Calculated properties

Task: estimate the r2SCAN+rVV10 result for Y4Sb3 (I-43d).
Answer: one-dimensional rms displacement of Y atoms at 298 K 0.092 angstrom and one-dimensional rms displacement of Sb atoms at 298 K 0.088 angstrom

Task: estimate the r2SCAN+rVV10 result for C₁₆H₁₄BrNO₄ (P2₁, monoclinic).
Answer: E_f -0.19 eV/atom

Q: What does DFT-r2SCAN give for N12 P6 S1 Zn4 (I4̄3m, cubic) (remark: signs depend on the cell's orientation)?
A: The r41^el is -0.68 pm/V.

Q: What does DFT-HSE06 give for N_O in Ga3 O14 Sb1 Si2 Sr3 (P321, trigonal) (Wyckoff position 6g (0.09, 0.22, 0.77))?
A: The ε(0/1−) − Ev is 2.70 eV and the Ec − ε(0/1−) is 2.81 eV.

Task: estimate the DFT-r2SCAN result for Hf1 Mg1 N2 (R3̄m, rhombohedral) (2.5 GPa).
Answer: calculated lowest direct bandgap 2.805 eV

Q: What does DFT-r2SCAN give for LiScS2 (R-3m)?
A: The bandgap pressure coefficient αP is -37.6 meV/GPa, the calculated slope of Eg versus the natural logarithm of volume is 2.16 eV, the calculated V(∂Eg^dir/∂V) is -0.11 eV and the K is 57.5 GPa.

Task: estimate the DFT-r2SCAN result for Hf1 O6 Sb1 Y1 (P3̄1c, trigonal) (T/K = 600).
Answer: intragrain lattice thermal conductivity along a for a grain size of 100 nm 3.3 W/mK, intragranular κ_lat along the b axis (grain size 100 nm) 3.3 W/mK and grain-interior phonon thermal conductivity parallel to c at 100 nm grain size 2.6 W/mK

Q: What does r2SCAN+rVV10 give for Bi2 In1 Mg1 Rb1 (I4̄m2, tetragonal)?
A: The E_f is -0.43 eV/atom.